Computed values

CaSnO3 (space group Cmcm), electrons; HSE06+SOC; thermopower at 300 K for a doping level of 1e+18 cm⁻³: -357 uV/K; thermopower at 300 K for a doping level of 1e+19 cm⁻³: -172 uV/K; thermopower at 300 K for a doping level of 1e+20 cm⁻³: -49 uV/K
GeI2La2 (space group P-3m1), electrons; HSE06+SOC; thermopower at 300 K for a doping level of 1e+18 cm⁻³: -506 uV/K; thermopower at 300 K for a doping level of 1e+19 cm⁻³: -310 uV/K; thermopower at 300 K for a doping level of 1e+20 cm⁻³: -137 uV/K; thermopower at 300 K for a doping level of 1e+21 cm⁻³: -31 uV/K
two-layer pseudowollastonite (monocalcium silicate), holes; HSE06+SOC; thermopower at 300 K for a doping level of 1e+18 cm⁻³: 707 uV/K; thermopower at 300 K for a doping level of 1e+19 cm⁻³: 509 uV/K; thermopower at 300 K for a doping level of 1e+20 cm⁻³: 312 uV/K; thermopower at 300 K for a doping level of 1e+21 cm⁻³: 130 uV/K
CaAg2S2 (space group P-3m1), electrons; r²SCAN+SOC; thermopower at 300 K for a doping level of 1e+18 cm⁻³: -296 uV/K; thermopower at 300 K for a doping level of 1e+19 cm⁻³: -123 uV/K; thermopower at 300 K for a doping level of 1e+20 cm⁻³: -34 uV/K
AuGaO2 (space group R-3m), electrons; r²SCAN+SOC (remark: The undoped crystal's own electrons and holes change the coefficient by 10 μV/K or more up to 10¹⁸ per cm³ at 300 K, up to 10¹⁹ at 600 K and up to 10²⁰ at 900 K, and the second set's often at heavier doping and lower temperature too. Those values, of which some even have their sign reversed, hang on the gap, and on giving electrons and holes the same relaxation time. r2SCAN usually makes a gap too narrow. HSE06 gives these bands a gap of 0.94 eV); thermopower at 300 K for a doping level of 1e+18 cm⁻³: -184 uV/K; thermopower at 300 K for a doping level of 1e+19 cm⁻³: -197 uV/K; thermopower at 300 K for a doping level of 1e+20 cm⁻³: -62 uV/K
GeO6SrTe (space group P312), holes; r²SCAN+SOC (remark: The holes are so heavy that they may hop rather than move in bands, which the calculation assumes); thermopower at 300 K for a doping level of 1e+18 cm⁻³: 825 uV/K; thermopower at 300 K for a doping level of 1e+19 cm⁻³: 627 uV/K; thermopower at 300 K for a doping level of 1e+20 cm⁻³: 428 uV/K; thermopower at 300 K for a doping level of 1e+21 cm⁻³: 229 uV/K
Mg4CdTe5 (space group P3m1), holes; HSE06+SOC; thermopower at 300 K for a doping level of 1e+18 cm⁻³: 353 uV/K; thermopower at 300 K for a doping level of 1e+19 cm⁻³: 164 uV/K; thermopower at 300 K for a doping level of 1e+20 cm⁻³: 61 uV/K; thermopower at 300 K for a doping level of 1e+21 cm⁻³: 25 uV/K
Ba3NF3 (space group P21/m), holes; HSE06+SOC; thermopower at 300 K for a doping level of 1e+18 cm⁻³: 722 uV/K; thermopower at 300 K for a doping level of 1e+19 cm⁻³: 524 uV/K; thermopower at 300 K for a doping level of 1e+20 cm⁻³: 326 uV/K; thermopower at 300 K for a doping level of 1e+21 cm⁻³: 135 uV/K
open-framework Si (Si24) (space group Cmcm), holes; HSE06+SOC; thermopower at 300 K for a doping level of 1e+18 cm⁻³: 396 uV/K; thermopower at 300 K for a doping level of 1e+19 cm⁻³: 206 uV/K; thermopower at 300 K for a doping level of 1e+20 cm⁻³: 64 uV/K
P2S6Sn (space group R3), electrons; HSE06+SOC; thermopower at 300 K for a doping level of 1e+18 cm⁻³: -402 uV/K; thermopower at 300 K for a doping level of 1e+19 cm⁻³: -214 uV/K; thermopower at 300 K for a doping level of 1e+20 cm⁻³: -102 uV/K; thermopower at 300 K for a doping level of 1e+21 cm⁻³: -71 uV/K
Ag2CuTe4V (space group P-42m), electrons; r²SCAN+SOC (remark: The undoped crystal's own electrons and holes change the coefficient by 10 μV/K or more up to 10¹⁹ per cm³ at 600 K and up to 10²⁰ at 900 K, and the second set's often at heavier doping and lower temperature too. Those values, of which some even have their sign reversed, hang on the gap, and on giving electrons and holes the same relaxation time. r2SCAN usually makes a gap too narrow); thermopower at 300 K for a doping level of 1e+18 cm⁻³: -708 uV/K; thermopower at 300 K for a doping level of 1e+19 cm⁻³: -510 uV/K; thermopower at 300 K for a doping level of 1e+20 cm⁻³: -313 uV/K; thermopower at 300 K for a doping level of 1e+21 cm⁻³: -134 uV/K
GeHgTe4Tl2 (space group I-42m), holes; HSE06+SOC; thermopower at 300 K for a doping level of 1e+18 cm⁻³: 417 uV/K; thermopower at 300 K for a doping level of 1e+19 cm⁻³: 225 uV/K; thermopower at 300 K for a doping level of 1e+20 cm⁻³: 70 uV/K; thermopower at 300 K for a doping level of 1e+21 cm⁻³: 36 uV/K
BT4 (space group Pmmn), electrons; HSE06+SOC; thermopower at 300 K for a doping level of 1e+18 cm⁻³: -609 uV/K; thermopower at 300 K for a doping level of 1e+19 cm⁻³: -411 uV/K; thermopower at 300 K for a doping level of 1e+20 cm⁻³: -221 uV/K; thermopower at 300 K for a doping level of 1e+21 cm⁻³: -75 uV/K
SrCaTe2 (space group R-3m), electrons; r²SCAN+SOC; thermopower at 300 K for a doping level of 1e+18 cm⁻³: -484 uV/K; thermopower at 300 K for a doping level of 1e+19 cm⁻³: -289 uV/K; thermopower at 300 K for a doping level of 1e+20 cm⁻³: -117 uV/K; thermopower at 300 K for a doping level of 1e+21 cm⁻³: -29 uV/K
Al3LaO7Sr (space group Cmm2), electrons; r²SCAN+SOC; thermopower at 300 K for a doping level of 1e+18 cm⁻³: -404 uV/K; thermopower at 300 K for a doping level of 1e+19 cm⁻³: -213 uV/K; thermopower at 300 K for a doping level of 1e+20 cm⁻³: -69 uV/K; thermopower at 300 K for a doping level of 1e+21 cm⁻³: 28 uV/K
Ca2ZnSi2O7 (space group P-421m), holes; HSE06+SOC; thermopower at 300 K for a doping level of 1e+18 cm⁻³: 659 uV/K; thermopower at 300 K for a doping level of 1e+19 cm⁻³: 461 uV/K; thermopower at 300 K for a doping level of 1e+20 cm⁻³: 267 uV/K; thermopower at 300 K for a doping level of 1e+21 cm⁻³: 103 uV/K